Calculated properties

NiAg (Pm-3m, #221) | PET-OMat-S (machine-learned potential) | cell volume: 28.26 Å³ | number of formula units Z: 1
MgCs$_2$I$_4$ (I4/mmm, #139) | BLYP | unit cell volume: 731.2 Å³ | number of formula units Z: 2 | volume per atom: 52.23 Å³
Sr$_8$As$_2$Te$_5$ (R-3m, #166) | r2SCAN+rVV10 | conventional cell volume (hexagonal axes, Z = 3): 1624 Å³ | volume per atom: 36.10 Å³
BiLi$_3$ (Immm, #71) | r2SCAN+SOC | volume of the unit cell (Z = 2): 150.4 Å³ | volume per atom: 18.79 Å³
Al$_3$Os$_2$Ca (P4/mmm, #123) | DFT-r2SCAN | unit cell volume (Z = 1): 99.30 Å³
Li2Tl2SiO4 (P21) | DFT-r2SCAN | conventional cell volume (Z = 2): 283.3 Å³ | volume per atom: 15.74 Å³
cubic Hf4Ir4BiSb3 (P-43m) | MACE-MPA-0 (machine-learned potential) | unit cell volume: 256.9 Å³ | number of atoms in the cell: 12
K2NiS2 (Immm) | r2SCANh | volume of the conventional unit cell: 225.8 Å³ | number of formula units Z: 2 | volume per atom: 22.58 Å³
2H-WSe$_2$ (P6$_3$/mmc, #194) | rVV10 | unit cell volume (Z = 2): 128.2 Å³
GaZn$_3$Mg$_8$Se$_{12}$ (Cm, #8) | HSEsol | cell volume (96 atoms): 2392 Å³
BaNiCu4 (P-6m2) | DFT-r2SCAN | cell volume: 96.60 Å³ | number of formula units Z: 1 | volume per atom: 16.10 Å³
BaBrI (P3m1, #156) | DFT (LDA) | conventional cell volume (Z = 1): 126.6 Å³